[r2SCAN] tetragonal Rh₉IrZn₂ (space group P4/mmm): mean net atomic charge of Rh from Bader analysis = -0.10 e, mean net atomic charge of Ir from Bader analysis = -0.11 e, mean net atomic charge of Zn from Bader analysis = 0.52 e
[r2SCAN] cubic perovskite BaRuO₃, at 300 K: frequency below which phonons contribute 50% of κ_L = 91 1/cm, frequency below which phonons contribute 90% of κ_L = 251 1/cm
[r2SCAN with HSE06 band edges] rhombohedral KTlO₂ (space group R3̄m), native oxygen interstitial, in the growth that favours it most: E_f(q = +1, E_F = E_VBM) = 1.50 eV, E_f(q = 0, E_F = E_VBM) = 2.50 eV
[r2SCAN] rhombohedral Li₆Ir₂Ga (space group R3̄m): ε′(633 nm) = -5.7, ε″(633 nm) = 17
[r2SCAN+rVV10] HfO₂(011) [Pbca]/CaPtF₆(011̄2): interfacial work of separation = 0.963 J m⁻², shortest nearest-neighbor distance across the interface = 2.17 angstrom, interfacial dipole = -0.614 eV
[r2SCAN] monoclinic Li₄Cu₃Mn₃Sn₂O₁₆ (space group Cm) (remark: the magnetic order is undecided): net magnetic moment μ = 0.23 Bohr magnetons per atom
[r2SCAN] trigonal EuMgZnN₂ (space group P3m1): net magnetic moment μ = 1.40 Bohr magnetons per atom
[RPA@r2SCAN] orthorhombic LaSc₂AlN₄ (space group Pmmm): E_form = -1.45 eV per atom
[r2SCAN+rVV10] tetragonal La₄SnSe₃ (space group I4/mmm): density of states at the Fermi level with spin-orbit coupling = 0.41 per eV per atom
[r2SCAN] hexagonal CeAgSn (space group P6₃mc): K_0 = 67 GPa
[r2SCAN] rhombohedral Ti₂Ru₃Sb₂ (space group R3m), at 600 K: lattice thermal conductivity κ_L of an individual 100 nm crystallite along the a axis = 4.5 W/(m·K), lattice thermal conductivity along the b axis within a single 100 nm grain = 4.5 W/(m·K), lattice thermal conductivity along the c axis within a single 100 nm grain = 3.3 W/(m·K)
[r2SCAN+U+rVV10 shifted to the HSE06 gap] triclinic TlCoMnCl₆ (space group P1): theoretical absorption edge offset above E_g = 0.13 eV, lowest photon energy with direct absorption coefficient α_dir ≥ 10 μm⁻¹ = 1.38 eV, α_direct at λ = 589 nm = 7.8 per μm, ideal solar cell efficiency η (thickness L = 0.5 μm, direct absorption) = 28.3 %
[r2SCAN] fluorite-type CoSi₂ (space group Fm3̄m), +2% biaxial strain in the (001) plane, other dimensions held: bulk resistivity at room temperature = 10.4 uOhm cm [expt.: unstrained CoSi2 (Fm-3m): resistivity 15 μΩ cm (single crystal, 298 K, high residual resistivity from defects)]
[SevenNet-l3i5 (machine-learned potential)] tetragonal Ti₂Co (space group I4/mmm), (101) surface plane, 11.3 Å film: surface energy per unit area = 2.07 J m⁻²
[r2SCAN+rVV10] monoclinic C₂H₅O₃Re (space group P2₁/c): convex hull distance ΔE_hull = 213 meV atom⁻¹, E_coh per atom = 4.61 eV per atom, ρ = 3.81 g/cm³, spin-orbit-corrected formation energy per atom = -0.634 eV per atom
[HSE06] orthorhombic CsHoCdTe₃ (space group Cmcm) (remark: 4f levels left out): theoretical E_g = 2.19 eV